First-principles data

crystal, space group, theory, density-of-states mass of the electrons [mₑ], density-of-states mass of the holes [mₑ]
rhombohedral GeAs₂S₆, R3, "r2SCAN+rVV10, without spin-orbit coupling, at 300 K", 0.28, 7.43